Nb4ZnSiC2 (space group P-6m2); HSEsol; volume of the unit cell 111.0 Å³; number of formula units Z 1
TaMoN2 (space group P-3m1); PET-OMAD-S (machine-learned potential); volume of the conventional unit cell (Z = 1) 40.85 Å³; volume per atom 10.21 Å³
Sc3Al2AgSe8 (space group R3m); r²SCAN; unit-cell volume (hexagonal axes) 1003 Å³; number of formula units Z 3; volume per atom 23.87 Å³
CuGa3P2Te2 (space group P-4m2); PBEsol; cell volume 186.2 Å³; number of atoms in the cell 8
Co4PtCu (space group Pmm2); EAM (force field); cell volume V 70.09 Å³; number of formula units Z 1
TiNb6 (space group I4/mmm); SevenNet-l3i5 (machine-learned potential); cell volume V (14 atoms) 252.6 Å³; volume per atom 18.04 Å³
PdAl (space group R-3m); LDA; conventional cell volume (hexagonal axes) 82.65 Å³; number of atoms in the cell 6
LiMg4SbTe3 (space group R3m); r²SCAN+rVV10; volume of the conventional unit cell (hexagonal axes, 27 atoms) 827.0 Å³
HgZnS2 (space group P3m1); Stillinger-Weber (force field); unit cell volume 89.25 Å³; number of formula units Z 1; volume per atom 22.31 Å³
MgNiO3 (space group R-3); PBEsol; unit-cell volume (hexagonal axes) 279.3 Å³; number of formula units Z 6
ZnInGaTe4 (space group I-4); r²SCAN; unit cell volume (14 atoms) 454.0 Å³; volume per atom 32.43 Å³
wurtzite indium nitride; PET-MAD-S 1.6 (machine-learned potential); unit cell volume 62.18 Å³; number of formula units Z 2; volume per atom 15.55 Å³